compound	symmetry	case	functional	Sommerfeld parameter γ [mJ/(mol K²)]
AuNi9Sn2	P4/mmm	at the lattice parameters of Ni9InSn2	PBEsol+DMFT	74.66
In4Ni2Pt	R-3m	-	PBEsol+DMFT	10.472
HfMo2S6	P-31m	-	PBEsol+DMFT	10.773
MoPZr	P-62m	-	PBEsol+DMFT	2.856